With MACE-MPA-0 (machine-learned potential), we obtain for LiSr2AgSb2 (lithium strontium silver antimonide) in No. 187 a unit cell volume of 169.1 Å³ and a number of formula units Z of 1.